Calculated properties

W3Zr in contact with a-HfO2; r2SCAN meta-GGA (remark: a learned potential made the glass; this method failed a lab check: effective work function on HfO₂); effective work function 3.702 eV